First-principles data

Crystal & Symmetry & Case & Method & Remark & Result \\
\hline
AlGa₃N₂As₂ & R3m & - & DFT-PBEsol & - & density of states N(E) averaged over approximately E_F ± 0.2 eV 0.139 states/eV per atom \\
BiSbBr₆ & C2 & - & r2SCAN+rVV10 & - & formation energy -0.73 eV per atom \\
Zr₂Ru & Cmcm & - & DFT (r2SCAN) & - & real part of the dielectric constant at a wavelength of 633 nm 0.16; imaginary part of the dielectric function at 633 nm 29 \\
MgLaY & I4mm & - & DFT (r2SCAN) & - & lowest optical phonon frequency at Γ (imaginary shown as negative) 47.95 cm⁻¹ \\
WRh₆Sb & P4/mmm & - & DFT (r2SCAN) & - & number of electrons in occupied 5p states per Sb atom 3.1; antimony 5p band centre (filled states only, Fermi level at zero) -5.14 eV \\
CaY₂Cu₄Ga₂ & C2/m & - & DFT (r2SCAN) & - & abs. cross section per particle volume (small sphere in water, 400–700 nm) 30 μm²/μm³; abs. cross section per particle volume (small sphere in water, 700–1350 nm) 4.3 μm²/μm³ \\
scheelite-type zirconium silicate & - & vacancy on the oxygen sublattice & DD-RSH-CAM & - & transition level (+2/0) above E_v 4.77 eV; transition level (+2/0) below E_c 2.54 eV; acceptor level (0/-1) above E_v 6.13 eV; acceptor level (0/-1) below E_c 1.18 eV; double acceptor level (-1/-2) above E_v 7.29 eV; double acceptor level (-1/-2) below E_c 0.02 eV \\
BiInTe & Pnma & - & HSE06 with spin–orbit coupling & - & Seebeck coefficient S_a of the undoped material at room temperature -265 μV/K; Seebeck coefficient S_a of the undoped material at 600 K -215 μV/K; Seebeck coefficient S_a of the undoped material at 900 K -202 μV/K; intrinsic Seebeck coefficient along the b axis at room temperature -266 μV/K; intrinsic Seebeck coefficient along the b axis at 600 K -91 μV/K; intrinsic Seebeck coefficient along the b axis at 900 K -55 μV/K \\
Lu₂ZnO₄ & C2/m & calculated at 300 K & DFT (r2SCAN) & - & κ_ph 3.4 W/m-K; monoisotopic lattice thermal conductivity 3.4 W/m-K; lattice thermal conductivity at a grain size of 100 nm 2.3 W/m-K; lattice thermal diffusivity (D_lat) 1.3 mm²/s; isochoric heat capacity Cv 2.53 MJ/(m³ K); specific-heat-weighted anharmonic phonon linewidth in percent of frequency 3.8 \\
Mg2CdSn3O6 & Cm & +2.25% shear strain between [100] and [010] & r2SCAN+D3(BJ) & doubtful & hole effective mass m_h* harmonically averaged over directions 0.845 m0 \\
Co2(SO4)3 & R-3c & - & r2SCAN+U & - & calculated VBM–CBM gap 0.99 eV \\
TaP₂O₇ & Pa3̄ & - & DFT (r2SCAN) & - & abs(m_spin) on Ta (SOC) 0.38 μ_B; net spin moment with SOC 0.96 μB per formula unit \\
barium zinc niobate & P3̄m1 & hydrogen interstitial defect & r2SCAN with HSE06 band edges & - & PL FWHM (300 K, hole capture, initial charge 0) 0.62 eV \\
alpha-Al2O3 & R-3c & Y on Al's site next to interstitial O & hybrid DFT (HSE06) & Y_Al–O_i(-2) is lower with its parts further apart & transition level (0/-2) above E_v 4.15 eV; transition level (0/-2) below E_c 3.96 eV \\
CdP2 & Pna21 & P vacancy, site 4a at 0.01 0.73 0.15 & r2SCAN with HSE06 band edges & - & donor level (+1/0) above E_v 0.93 eV; donor level (+1/0) below E_c 1.19 eV; acceptor level (0/-1) above E_v 1.08 eV; acceptor level (0/-1) below E_c 1.03 eV; double acceptor level (-1/-2) above E_v 1.90 eV; double acceptor level (-1/-2) below E_c 0.21 eV \\
TeO3 & P6322 & - & r2SCAN with spin–orbit coupling & - & valence-band spin splitting 8 meV; spin-splitting parameter α of the valence band 0.13 eV Å; magnitude of the conduction-band spin splitting 0.00 meV \\